A Sb_{Sn} center in SnTe3O8 (Ia-3, No. 206) (in the growth that favours it most) was studied in r2SCAN with HSE06 band edges, where its defect formation energy at the valence band maximum (q = +1) equals -2.87 eV and its defect formation energy at the valence band maximum (q = -1) equals 3.90 eV. A H_{i} center in Bi14O16(SeO4)5 (C2, No. 5) (in equilibrium with the phases into which the crystal would decompose) was studied in r2SCAN with HSE06 band edges, where its defect formation energy at the valence band maximum (q = +1) equals -1.16 eV, its defect formation energy at the valence band maximum (q = 0) equals 1.36 eV and its defect formation energy at the valence band maximum (q = -1) equals 3.07 eV.